Simulation summary

MACE-MPA-0 (machine-learned potential) run on PtPdSi2 (Pmn2_1) finished: volume of the unit cell = 119.6 Å³, number of formula units Z = 2
r2SCAN run on Mn5B6 (Cmmm) finished: volume of the unit cell = 180.8 Å³, number of atoms in the cell = 22, volume per atom = 8.220 Å³
rev-vdW-DF2 run on Mo6RuNi (Pm-3) finished: volume of the unit cell (8 atoms) = 118.7 Å³
HSE06 run on W2Ti (Cmmm) finished: volume of the unit cell (Z = 4) = 189.2 Å³
GFN1-xTB (tight binding) run on 9R copper finished: volume of the unit cell (hexagonal axes, 9 atoms) = 125.9 Å³
r2SCAN+rVV10 run on Y2Mn3Te3O18 (R-3c) finished: volume of the unit cell (hexagonal axes) = 1920 Å³, number of atoms in the cell = 156
r2SCAN+D3(BJ)-ATM run on SnHgS2 (P-3m1) finished: volume of the unit cell = 103.1 Å³, number of atoms in the cell = 4
MACE-MPA-0 (machine-learned potential) run on ZrMoCN (P3m1) finished: volume of the unit cell = 46.61 Å³, number of formula units Z = 1
RPBE run on ZrNbSi2 (Pmmm) finished: volume of the unit cell (Z = 1) = 69.14 Å³
rev-vdW-DF2 run on Sn4Se5S3 (Cm) finished: volume of the unit cell = 616.0 Å³, number of formula units Z = 2
r2SCAN+D3(BJ)-ATM run on La2ScSn2 (Immm) finished: volume of the unit cell (10 atoms) = 303.6 Å³
r2SCAN run on hexagonal zinc telluride (P6_3mc) finished: volume of the unit cell (4 atoms) = 114.3 Å³
PBE run on ordered Ga0.5Al0.5Sb0.75As0.25 (Pm) finished: volume of the unit cell = 454.1 Å³, number of atoms in the cell = 16
PBE run on orthorhombic MnFeP (Pnma) finished: volume of the unit cell (12 atoms) = 134.9 Å³
PBE run on inverse perovskite Ba3PbO (Pm-3m) finished: volume of the unit cell = 169.9 Å³, number of atoms in the cell = 5, volume per atom = 33.97 Å³
MACE-MPA-0 (machine-learned potential) run on Mn2Co4GaGe (R-3m) finished: volume of the unit cell (hexagonal axes, 24 atoms) = 283.6 Å³
LDA run on MnPd4Cu3 (P4/mmm) finished: volume of the unit cell = 102.6 Å³, number of atoms in the cell = 8
r2SCAN+D3(BJ) run on Sc6WO12 (R-3) finished: volume of the unit cell (hexagonal axes) = 639.7 Å³, number of formula units Z = 3
r2SCAN+rVV10 run on Ba2CuGe (R3m) finished: volume of the unit cell (hexagonal axes) = 450.2 Å³, number of formula units Z = 3, volume per atom = 37.52 Å³
optB88-vdW run on Ag2TcBr6 (R-3) finished: volume of the unit cell (hexagonal axes, 27 atoms) = 720.6 Å³, volume per atom = 26.69 Å³
PET-OMat-S (machine-learned potential) run on TaSi4C5 (R3m) finished: volume of the unit cell (hexagonal axes) = 337.2 Å³, number of atoms in the cell = 30, volume per atom = 11.24 Å³
r2SCAN run on MnZnGe (Cmcm) finished: volume of the unit cell = 185.4 Å³, number of formula units Z = 4
SevenNet-0 (machine-learned potential) run on Ge7Si5 (Cm) finished: volume of the unit cell (Z = 2) = 530.2 Å³, volume per atom = 22.09 Å³
PBEsol run on BaSr2Al3Ge3H3 (R3) finished: volume of the unit cell (hexagonal axes) = 699.0 Å³, number of formula units Z = 3, volume per atom = 19.42 Å³